{"compound": "Na1 O4 V2", "space_group": "C2/c, monoclinic", "system": "start: r²SCAN+U", "method": "spin-polarised G0W0@r²SCAN+U", "E(lowest empty d) − E_CBM (G0W0, r2SCAN+U starting point) [eV]": 0.00}